crystal & symmetry & case & functional & remark & result \\
\hline
TaW5Nb & #42 & - & HSE06 & - & theoretical band gap 0.00 eV \\
TaNi5Pt6 & #65 & - & r2SCAN & - & nearest neighbours (Ni–Pt) 2.61 Å; nearest neighbours (Ta–Pt) 2.66 Å \\
Sr3NiN2O & P4/mmm & - & r2SCAN & - & hole mass (harmonic mean over directions) 0.971 m_e; largest spin moment on one atom 1.064 μB \\
BaCd2O3 & #63 & - & HSE06 & - & formation energy -1.47 eV/atom \\
YSc2Pt3 & #123 & - & r2SCAN & - & unscreened plasma energy of free electrons 6.42 eV; least unscreened plasma energy over polarisations 5.72 eV; lowest plasmon 11.68 eV; plasmonic quality −ε1/ε2 at 633 nm 0.62; sunlight absorbed by an opaque piece 37 %; daylight through a 10 nm film 44 % \\
melt-quenched amorphous Y2O3-HfO2-Al2O3-La2O3 (22.7 mol% Y2O3, 19.5 mol% Al2O3 and 14.1 mol% La2O3, balance HfO2) & - & - & r2SCAN+rVV10 & a learned potential made the glass & Cahill-Pohl minimum thermal conductivity at 300 K 0.90 W/(m K); Cahill-Pohl minimum thermal conductivity at high temperature 1.0 W/(m K); longitudinal speed of sound 5.04 km/s; transverse speed of sound 2.59 km/s \\
PtPS & P213 & Cl substituting for S, 1 in 16 & r2SCAN & - & lattice constant a 5.855 Å; mean distance from the doped site to its nearest neighbour 2.107 Å; change in volume per atom 0.678 % \\
NiSi/ZnTe(001) & - & - & r2SCAN with HSE06 band edges & this method failed a lab check: a barrier's change between two contacts on one III–V crystal; this method failed a lab check: a barrier's change between two nitrides or other such compounds on Si or Ge & electron barrier 1.31 eV; hole barrier 0.65 eV \\
CaIrZnSn & #12 & 119Sn Mössbauer spectrum & r2SCAN & - & isomer shift against CaSnO3 or SnO2 (Sn) 1.76 mm/s; quadrupole splitting (Sn) -1.23 mm/s; field gradient Vzz (Sn) 14.7 ×10²¹ V/m²; field gradient's asymmetry (Sn) 0.25 \\
Na2B2O4(OH)4·6H2O & #2 & electrons & HSE06 + SOC & - & highest power factor over relaxation time (300 K) 6.8 ×10¹⁰ W/(m K² s); highest power factor over relaxation time (600 K) 16 ×10¹⁰ W/(m K² s); highest power factor over relaxation time (900 K) 23 ×10¹⁰ W/(m K² s) \\
CoNi2Pt6 & #69 & - & r2SCAN & - & shear modulus 99.3 GPa; Young's modulus 262 GPa; Poisson ratio 0.32; density 17.8 g/cm³; hydrostatic bulk modulus 242 GPa; universal anisotropy index 0.43 \\
orthorhombic CaMoO3 & - & O 1s core level, reference: IrO2, in space group 136 & r2SCAN & - & initial state part of the shift -0.62 eV \\
BaAg2MgV2O8 & #147 & point defect H_i & HSE06 & - & transition level above valence band (+1/0) 2.58 eV; transition level below conduction band (+1/0) 1.84 eV \\
LaOs4As12 & Im-3 & 189Os Mössbauer spectrum & r2SCAN & - & isomer shift against a source of ¹⁸⁹Ir (Os) 0.47 mm/s \\
Ca2IrZnC & P4/mmm & - & r2SCAN & - & bulk modulus 81 GPa \\
Hg2SiSe4 & #121 & - & HSE06 & - & elastic constant C33 45.51 GPa; elastic constant C44 22.60 GPa; Poisson's ratio (Hill average) 0.290; longitudinal speed of sound in a polycrystal 2.844 km/s; transverse speed of sound in a polycrystal 1.547 km/s; elastic Debye temperature 168.5 K \\